Computed values

Calculations on ordered SrTe₀.₇₅S₀.₂₅ (Pm-3m, no. 221) with PBEsol yield a lowest optical phonon at the zone centre (negative if imaginary) of 27.51 cm⁻¹, a mean electronic relative permittivity of 5.939, a long-wavelength refractive index (mean over directions) of 2.437 and a birefringence (extraordinary less ordinary index) of 0.000.

With r2SCAN, we obtain for the (10-11) surface of MnCo2Al4 (R-3m) (ending in Al over Co, Al and Mn) a work function of 4.15 eV.